HSE06 predicts that Ge3 N2 O3 in Cmcm has an electron effective mass of 0.25 m_0.